DFT results

SnGeO$_4$ (space group I4$_1$/a, No. 88); revTPSS; cell volume 252.0 Å³; number of formula units Z 4
Y3Sc2Si3 (space group P63/mcm); PBE; unit cell volume (Z = 2) 359.4 Å³; volume per atom 22.46 Å³
Sr$_2$OCl$_2$ (space group Cmmm, No. 65); SevenNet-0+D3(BJ) (machine-learned potential); cell volume V (Z = 2) 236.6 Å³
CrB-type calcium monosilicide; PBE; volume of the unit cell (Z = 4) 190.2 Å³; volume per atom 23.77 Å³
NbIr$_3$ intermetallic (space group P6$_3$/mmc, No. 194); PBEsol; conventional cell volume (Z = 2) 116.9 Å³
VZrS$_3$Se (space group P3m1, No. 156); rev-vdW-DF2; volume of the unit cell 123.1 Å³; number of atoms in the cell 6; volume per atom 20.52 Å³
Fe3Ni5 (space group Cmmm); PET-OMat-S (machine-learned potential); volume of the unit cell 177.6 Å³; number of atoms in the cell 16
NiAuIn$_2$ intermetallic (space group R3m, No. 160); HSE06; unit-cell volume (hexagonal axes) 234.7 Å³; number of formula units Z 3
PbSbAsO6 (space group P-31c); MACE-MPA-0 (machine-learned potential); volume of the unit cell 257.2 Å³; number of atoms in the cell 18; volume per atom 14.29 Å³
Ca3Au2AgAl3 (space group P-62m); r2SCAN; volume of the unit cell 193.9 Å³; number of formula units Z 1
magnesium mercury oxide MgHgO$_2$ (space group R$\bar{3}$m, No. 166); rev-vdW-DF2; cell volume V (hexagonal axes) 162.7 Å³; number of formula units Z 3
Ga$_2$C$_3$N$_6$ (space group R$\bar{3}$c, No. 167); r²SCAN+rVV10; unit-cell volume (hexagonal axes, Z = 6) 741.8 Å³; volume per atom 11.24 Å³
LuMg$_5$Pd$_3$Zn$_3$ intermetallic (space group Imm2, No. 44); SOGGA; unit cell volume (Z = 2) 404.0 Å³
ThCd$_3$ intermetallic (space group P6$_3$/mmc, No. 194); r2SCAN; cell volume V (Z = 2) 198.6 Å³
ordered Ba$_{0.5}$Ca$_{0.5}$InN (space group Imma, No. 74); r2SCAN; cell volume (24 atoms) 511.0 Å³; volume per atom 21.29 Å³
LiCu3Zn2 (space group P-62m); r2SCAN; unit cell volume 73.62 Å³; number of formula units Z 1